Calculated properties

## Y4Rh9Si5 in #166
r2SCAN results
ħω_p (intraband, unscreened): 3.29 eV
lowest of the three principal unscreened plasma energies: 2.31 eV
lowest plasmon energy: 18.63 eV
Q_LSP (−ε′/ε″) at 633 nm: 0.11
solar absorptance of an opaque sample: 39 %
visible light transmittance of a 10 nm film: 24 %

## Pd2AgGe4 in #166
r2SCAN results
ħω_p (intraband, unscreened): 6.03 eV
lowest of the three principal unscreened plasma energies: 4.88 eV
lowest plasmon energy: 16.12 eV
Q_LSP (−ε′/ε″) at 633 nm: 0.59
solar absorptance of an opaque sample: 29 %
visible light transmittance of a 10 nm film: 22 %

## Sr3GaAlGe2 in #44
r2SCAN results
ħω_p (intraband, unscreened): 2.37 eV
lowest of the three principal unscreened plasma energies: 0.83 eV
lowest plasmon energy: 0.69 eV
onset of interband transitions: 0.72 eV
width of the transparent region above the plasmon frequency: 0.03 eV
solar absorptance of an opaque sample: 58 %

## Ta5Mo2 in #2
r2SCAN results
ħω_p (intraband, unscreened): 6.45 eV
lowest of the three principal unscreened plasma energies: 6.18 eV
lowest plasmon energy: 22.97 eV
Q_LSP (−ε′/ε″) at 633 nm: 0.11
solar absorptance of an opaque sample: 33 %
visible light transmittance of a 10 nm film: 22 %

## ZnGa3Al4 in #44
r2SCAN results
ħω_p (intraband, unscreened): 8.58 eV
lowest of the three principal unscreened plasma energies: 8.03 eV
lowest plasmon energy: 14.45 eV
Q_LSP (−ε′/ε″) at 633 nm: 1.9
solar absorptance of an opaque sample: 12 %
visible light transmittance of a 10 nm film: 8 %

## Sc3Rh4Sb in R-3m
r2SCAN results
ħω_p (intraband, unscreened): 3.11 eV
lowest plasmon energy: 13.19 eV
solar absorptance of an opaque sample: 50 %
visible light transmittance of a 10 nm film: 30 %
width of the photon-energy range with hyperbolic dispersion: 0.00 eV
average interband dielectric loss factor ε″ over the 800–2500 nm band: 30

## Zr6Rh5Zn in #71
r2SCAN results
ħω_p (intraband, unscreened): 3.37 eV
lowest of the three principal unscreened plasma energies: 2.74 eV
lowest plasmon energy: 12.56 eV
Q_LSP (−ε′/ε″) at 633 nm: 0.35
solar absorptance of an opaque sample: 39 %
visible light transmittance of a 10 nm film: 35 %

## anti-ThCr2Si2-type Dy2BiO2
r2SCAN results
ħω_p (intraband, unscreened): 4.83 eV
lowest of the three principal unscreened plasma energies: 0.27 eV
lowest plasmon energy: 2.33 eV
width of the transparent region above the plasmon frequency: 0.43 eV
solar absorptance of an opaque sample: 45 %